Compound  Symmetry  System  lab value  Functional  Remark  Result
CsTmSnCl6  No. 149  -  -  r2SCAN+rVV10 shifted to the HSE06 gap  4f levels left out  absorption threshold for vertical transitions at α = 1 μm⁻¹ 4.90 eV; calculated absorption edge offset above Eg 0.10 eV; absorption threshold for vertical transitions at α = 10 μm⁻¹ 4.95 eV; direct absorption coefficient at 589 nm 0.00 per μm; photovoltaic efficiency limit of a 0.5 μm film from direct optical transitions 0.0 %
Mo31Rh5Al4  No. 129  -  -  r2SCAN  -  modulus of rigidity (G) 115 GPa; Young's modulus of elasticity 300 GPa
Y2Zr8O19  P-4m2  -  -  r2SCAN  has imaginary modes  lowest phonon frequency ω_min (imaginary shown as negative) -200 cm-1; highest phonon frequency ω_max 732 cm-1; highest zone-center longitudinal optical phonon frequency 704 cm-1
lanthanum aluminum germanide (LaAlGe)  No. 109  -  -  r2SCAN with spin–orbit coupling  The undoped crystal's own electrons and holes change the coefficient by 10 μV/K or more up to 10²⁰ per cm³ at 300 K, up to 10²¹ at 600 K and up to 10²¹ at 900 K, and the second set's often at heavier doping and lower temperature too. Those values, of which some even have their sign reversed, hang on the overlap, and on giving electrons and holes the same relaxation time. r2SCAN can close a real gap. HSE06 gives these bands no gap  S (undoped, τ ∝ 1/DOS, 300 K) 18 μV/K; S (undoped, τ ∝ 1/DOS, 600 K) 13 μV/K; S (undoped, τ ∝ 1/DOS, 900 K) 9 μV/K
Ba2ZnV2O8  P21/c  on the r2SCAN structure  -  r2SCANh  -  calculated smallest direct band-gap energy Eg,dir 4.83 eV
MnSeF  No. 156  -  -  r2SCAN+rVV10  -  magnetic moment 1.33 μB/atom
TlBaO2Br  No. 63  -  -  r2SCAN  -  electron effective mass along a 0.56 m0; conduction-band effective mass along b 0.57 m0; electron effective mass along c 0.60 m0
KTl2NdBr6  No. 146  -  -  r2SCAN+rVV10  -  in-plane (ab) electron effective mass 2.5 m0; electron effective mass along c 1.7 m0
Ce2TiTaN5  No. 36  -  -  r2SCAN  -  formation enthalpy -1.64 eV atom⁻¹
B1 zirconium monocarbide  -  -  shear modulus = 166 GPa (isotropic average), Young's modulus = 402 GPa  r2SCAN+rVV10  -  modulus of rigidity (G) 174 GPa; Young's modulus of elasticity 419 GPa
LiSrLaAs2  No. 186  -  -  r2SCAN+rVV10  -  volume per atom 26.1 Å³ per atom
CeTcMnSi2  No. 119  -  -  r2SCAN  -  magnetic polarization J 0.49 T; spin polarization ratio at the Fermi level -4 %